Simulation summary

Calculations on V6MnFe (Pm-3) with DFT-r2SCAN yield an E_above_hull of 41 meV/atom, an atomisation energy per atom of 4.55 eV per atom, an electronic density of states at the Fermi level N(E_F) of 0.78 per eV per atom, a γ_band of 14.64 mJ/(mol K²) and a density ρ of 6.73 g/cm^3.
With DFT-r2SCAN, we obtain for Ba3LaO4 (C2/m) an E_above_hull of 25 meV/atom, an atomisation energy per atom of 5.54 eV per atom, an electronic density of states at the Fermi level N(E_F) of 0.23 per eV per atom, a γ_band of 4.32 mJ/(mol K²) and a density ρ of 6.40 g/cm^3.